half-Heusler ZrPdPb (F-43m), temperature: 900, bands: hse06, carriers: electrons, doping: 19
functional: AMSET without the carriers' screening of phonons (r²SCAN's bands fitted to HSE06's, with spin-orbit coupling)
AMSET-calculated electron mobility μ_e at 900 K: 74 cm²/Vs
electron drift mobility along the second-best axis at T = 900 K from AMSET: 74 cm²/Vs
Fröhlich scattering fraction for electrons in the impurity-free crystal at 900 K: 96 %
Fröhlich scattering rate for electrons in the pristine material at 900 K: 40.1 per ps
μ_e (n = 10¹⁹ cm⁻³, 900 K, AMSET): 68 cm²/Vs
electron conductivity σ_n at 900 K (10¹⁹ electrons/cm³, AMSET): 210 S/cm

InO (I4/mmm), temperature: 900, bands: hse06, carriers: electrons, doping: 19
functional: AMSET without the carriers' screening of phonons (r²SCAN's bands fitted to HSE06's, with spin-orbit coupling)
AMSET-calculated electron mobility μ_e at 900 K: 51 cm²/Vs
electron drift mobility along the second-best axis at T = 900 K from AMSET: 33 cm²/Vs
Fröhlich scattering fraction for electrons in the impurity-free crystal at 900 K: 97 %
Fröhlich scattering rate for electrons in the pristine material at 900 K: 167.9 per ps
μ_e (n = 10¹⁹ cm⁻³, 900 K, AMSET): 42 cm²/Vs
electron conductivity σ_n at 900 K (10¹⁹ electrons/cm³, AMSET): 67 S/cm